Simulation summary

According to r2SCAN, ordered AlP0.25As0.75 [Pmm2] (-4.5% uniaxial strain along [001]) has a maximum distance from As to its first-shell neighbors of 2.454 Å and an average transverse strain of 1.547 %.